DFT results

Within r2SCAN, Pt9Cu2Zn in P4/mmm, #123 is found to have an E above hull of 0.0 meV/atom, an E_coh per atom of 5.25 eV per atom, a D(EF) of 0.75 per eV per atom, a bare electronic specific heat coefficient γ of 21.4 mJ/(mol K²), a density of 18.54 g/cm³ and a spin-orbit-corrected formation energy per atom of -0.200 eV per atom.
Within r2SCAN, YScV2O8 in I-4 is found to have a direction-averaged CLTE at room temperature of 7.055 10⁻⁶/K, a Grüneisen coefficient at a temperature of 300 K of 1.265, a heat capacity Cp at room temperature of 221.3 J/(mol K) and an entropy at 298.15 K of 207.7 J/(mol K).
LaI2 in I4/mmm was studied in r2SCAN+rVV10, where its E above hull equals 9 meV/atom, its E_coh per atom equals 4.02 eV per atom, its D(EF) equals 0.38 per eV per atom, its bare electronic specific heat coefficient γ equals 2.67 mJ/(mol K²), its density equals 6.01 g/cm³ and its spin-orbit-corrected formation energy per atom equals -1.629 eV per atom.
Within r2SCAN, ZrCoNi2 in P4/mmm, #123 is found to have an E above hull of 103 meV/atom, an E_coh per atom of 5.19 eV per atom, a D(EF) of 0.58 per eV per atom, a bare electronic specific heat coefficient γ of 5.44 mJ/(mol K²) and a density of 8.68 g/cm³.
Y5Ni2Bi in I4/mcm, #140 was studied in r2SCAN, where its E above hull equals 24 meV/atom, its E_coh per atom equals 4.50 eV per atom, its D(EF) equals 0.85 per eV per atom, its bare electronic specific heat coefficient γ equals 16.08 mJ/(mol K²), its density equals 6.39 g/cm³ and its spin-orbit-corrected formation energy per atom equals -0.467 eV per atom.
Within r2SCAN+rVV10, silver iodide (AgI) in P63mc, #186 is found to have a CV at 50 K of 33.6 J/(mol K), a CV at 100 K of 44.4 J/(mol K), a CV at 200 K of 48.4 J/(mol K), a CV at 298 K of 49.2 J/(mol K), a CV at 600 K of 49.8 J/(mol K) and a CV at 1000 K of 49.8 J/(mol K). In experiments on AgI (phase not stated), the heat capacity is 56.82 J/(mol K) (298 K).
Ra3Al2Ge2 in Immm was studied in r2SCAN, where its E above hull equals 0.0 meV/atom, its E_coh per atom equals 3.21 eV per atom, its D(EF) equals 0.39 per eV per atom, its bare electronic specific heat coefficient γ equals 6.37 mJ/(mol K²), its density equals 6.05 g/cm³ and its spin-orbit-corrected formation energy per atom equals -0.451 eV per atom.
Within PBEsol+DMFT, VHfNbS6 in R3, #146 is found to have a γ of 43.461 mJ/(mol K²).
A sheet of NiSe in R-3m (3 layers) was studied in PBEsol+DMFT, where its γ equals 4.812 mJ/(mol K²).
Within r2SCAN, Ca2RhAu in P4/mmm, #123 is found to have an E above hull of 80 meV/atom, an E_coh per atom of 3.81 eV per atom, a D(EF) of 0.26 per eV per atom, a bare electronic specific heat coefficient γ of 2.44 mJ/(mol K²), a density of 7.34 g/cm³ and a spin-orbit-corrected formation energy per atom of -0.550 eV per atom.
Within r2SCAN, Ag2Au4Zn3 in C2/m, #12 is found to have an E above hull of 29 meV/atom, an E_coh per atom of 2.80 eV per atom, a D(EF) of 0.22 per eV per atom, a bare electronic specific heat coefficient γ of 4.77 mJ/(mol K²), a density of 13.62 g/cm³ and a spin-orbit-corrected formation energy per atom of -0.157 eV per atom.
Within PBEsol+DMFT, HfTiGaSi2 in Cm, #8 is found to have a γ of 6.085 mJ/(mol K²).